First-principles data

We ran r2SCAN on Zr<sub>2</sub>S<sub>3</sub> (space group C2/m) and found that its conventional cell volume (20 atoms) is 410.4 Å³.
When AsBN<sub>2</sub> (space group R3m) is calculated with r²SCAN+rVV10, the unit-cell volume (hexagonal axes, 12 atoms) is 146.6 Å³ and the volume per atom is 12.21 Å³.
When TiV<sub>2</sub>WN<sub>4</sub> (space group P3m1) is calculated with r²SCAN+SOC, the volume of the conventional unit cell (Z = 1) is 73.84 Å³ and the volume per atom is 9.230 Å³.
We ran optB88-vdW on Hf<sub>2</sub>NbTe<sub>2</sub> (space group I4/mmm) and found that its unit cell volume (10 atoms) is 251.0 Å³ and its volume per atom is 25.10 Å³.
We ran PBEsol on SnGe (space group F-43m) and found that its volume of the unit cell is 228.8 Å³ and its number of formula units Z is 4.
When Ba2LaTaO6 (space group R-3) is calculated with PBE, the unit cell volume (hexagonal axes, Z = 3) is 497.3 Å³.
When Sr2NiTaO6 (space group I4/m) is calculated with r2SCAN, the conventional cell volume is 240.0 Å³, the number of formula units Z is 2 and the volume per atom is 12.00 Å³.
We ran r2SCAN on Nb<sub>2</sub>Rh<sub>3</sub>Ir<sub>3</sub> (space group Pmmm) and found that its conventional cell volume is 117.1 Å³ and its number of atoms in the cell is 8.